DFT results

With PET-MAD-S 1.6 (machine-learned potential), we obtain for hexagonal GaInTe3 in P61, #169 a unit cell volume of 1015 Å³ and a number of formula units Z of 6.
With r2SCAN meta-GGA, we obtain for rhombohedral CaO8SrU2 in R-3m, #166 a conventional cell volume (hexagonal axes) of 1905 Å³ and a number of formula units Z of 12.
With r2SCAN meta-GGA, we obtain for Sr2BC2N2(CN) in P-1 a cell volume V (18 atoms) of 297.0 Å³ and a volume per atom of 16.50 Å³.
With r2SCAN+rVV10, we obtain for HfSeS in P3m1 a unit-cell volume (Z = 1) of 71.28 Å³.